| crystal | symmetry | method | result |
|---|---|---|---|
| GeS₂ (germanium disulfide) | Fdd2 | r2SCAN meta-GGA | volume of the unit cell 2000 Å³; number of formula units Z 24 |
| Mg₂GeSe₄ | Pnma | r2SCAN meta-GGA | volume of the conventional unit cell (28 atoms) 672.6 Å³ |
| W₂O₃ (tungsten(III) oxide) | R3̄c | r2SCAN+U | cell volume (hexagonal axes, 30 atoms) 349.8 Å³; volume per atom 11.66 Å³ |
| Ag2PbSnS2Se2 | C2 | GGA-PBEsol | volume of the unit cell (16 atoms) 395.6 Å³ |
| beta-silicon tetrabromide | - | r2SCAN+D3(BJ) | volume of the conventional unit cell (20 atoms) 668.3 Å³; volume per atom 33.42 Å³ |
| Ni₂CaB₂ | C2/c | r2SCAN meta-GGA | cell volume V 242.3 Å³; number of atoms in the cell 20 |
| SnCu₃ | P6₃/mmc | GGA-PBEsol | conventional cell volume (Z = 2) 111.2 Å³; volume per atom 13.90 Å³ |
| IrKRb₂O₆ | Fm3̄m | HSE06 hybrid DFT | unit cell volume (40 atoms) 708.2 Å³ |
| NbTaLiRbO₆ | R3m | revPBE | cell volume (hexagonal axes) 414.7 Å³; number of formula units Z 3; volume per atom 13.82 Å³ |
| SnSiS3 | R3c | PET-OMAD-S (machine-learned potential) | cell volume (hexagonal axes, Z = 6) 774.1 Å³ |
| Cs₂SeS | P2₁/c | r2SCAN+rVV10 | volume of the conventional unit cell 630.7 Å³; number of atoms in the cell 16 |
| PtAg | P-6m2 | GGA-PBE | volume of the unit cell (Z = 1) 32.90 Å³ |
| HfZrSe₄ | P4̄m2 | GGA-PBE | unit cell volume (6 atoms) 144.5 Å³; volume per atom 24.08 Å³ |
| Sn₄HgPb₁₁Te₁₆ | Cm | HSEsol | volume of the unit cell (64 atoms) 2109 Å³ |
| Am2OCl8 | Immm | r2SCAN+rVV10 | cell volume 664.2 Å³; number of atoms in the cell 22; volume per atom 30.19 Å³ |
| FeVO₄ (ferric vanadate) | F4̄3m | r2SCAN+U | unit cell volume 554.4 Å³; number of atoms in the cell 24; volume per atom 23.10 Å³ |
| VCu₃SSe₃ | R3m | r2SCAN meta-GGA | volume of the conventional unit cell (hexagonal axes) 507.1 Å³; number of atoms in the cell 24 |
| rock-salt titanium carbide | Fm3̄m | optB88-vdW | unit cell volume (8 atoms) 81.65 Å³ |
| Pb₂Mo | P6₂22 | r2SCAN meta-GGA | cell volume 198.6 Å³; number of atoms in the cell 9 |
| AuAgICl | Cm | GGA-PBEsol | volume of the unit cell 262.3 Å³; number of formula units Z 2; volume per atom 32.78 Å³ |
| Cd₂Ge₂Sb₃P | C2 | GGA-PBEsol | volume of the unit cell (16 atoms) 455.8 Å³; volume per atom 28.48 Å³ |
| MoVSiC₃ | P3m1 | r2SCAN meta-GGA | unit-cell volume 138.2 Å³; number of atoms in the cell 12; volume per atom 11.52 Å³ |
| Si₂ON₂ (disilicon dinitride oxide) | Cmc2₁ | rVV10 | cell volume V (20 atoms) 242.4 Å³; volume per atom 12.12 Å³ |
| AlAsO₄ (aluminum arsenate) | P2/c | GGA-PBE | unit-cell volume (12 atoms) 109.7 Å³ |